| formula | space group | functional | remark | result |
|---|---|---|---|---|
| BaPtTe | P63mc, #186 | PBE | - | cell volume 192.5 Å³; number of formula units Z 2 |
| ScYO4 | Cm | BLYP | - | unit cell volume (12 atoms) 148.2 Å³ |
| BeAl2B2 | Cmmm, #65 | r2SCAN | - | conventional cell volume 97.40 Å³; number of formula units Z 2; volume per atom 9.740 Å³ |
| TiTa2NbO8 | Immm | PBEsol | doubtful: the cell isn't fully relaxed | unit cell volume 273.7 Å³; number of atoms in the cell 24 |
| Cu2AuAl | P4/mmm | r2SCAN | - | volume of the conventional unit cell (4 atoms) 54.64 Å³ |
| AlCr4SiS8 | P21 | r²SCAN+U | - | cell volume V (Z = 2) 540.1 Å³ |
| HfRh2Ga | I4/mmm | mBEEF | - | unit cell volume 119.6 Å³; number of atoms in the cell 8; volume per atom 14.96 Å³ |
| GdAg3Br6 | C2, #5 | r²SCAN+rVV10 | - | unit-cell volume 558.8 Å³; number of atoms in the cell 20; volume per atom 27.94 Å³ |
| Hf4C3Br2 | P-3m1, #164 | r²SCAN+rVV10 | - | volume of the conventional unit cell (9 atoms) 145.0 Å³; volume per atom 16.11 Å³ |
| Ca2ZnO3 | P-3m1, #164 | r2SCAN | - | unit cell volume (6 atoms) 73.51 Å³ |
| LiEuCu2F8 | I422, #97 | r2SCAN | - | cell volume (Z = 2) 287.5 Å³ |
| BaSrZr2O6 | Pmm2 | rigid-ion Morse (force field) | doubtful | unit cell volume 145.8 Å³; number of atoms in the cell 10; volume per atom 14.58 Å³ |
| luzonite-type InGa3N4 | - | r2SCAN | - | volume of the unit cell 98.80 Å³; number of formula units Z 1 |
| Mn5Co24 | I-43m, #217 | r2SCAN | - | cell volume (Z = 2) 658.9 Å³; volume per atom 11.36 Å³ |
| ThB6 | Pm-3m | r2SCAN | - | unit-cell volume 69.37 Å³; number of atoms in the cell 7 |
| Li2TaNbO4 | Pm, #6 | r²SCAN+rVV10 | - | unit-cell volume 78.24 Å³; number of formula units Z 1 |